Crystal & Symmetry & Theory & Result \\
\hline
Ga3AlO6 & Cm & DFT-LDA & unit cell volume 199.4 Å³; number of formula units Z 2 \\
cubic Laves phase HfCo$_2$ & - & BEEF-vdW & unit cell volume 331.7 Å³; number of atoms in the cell 24 \\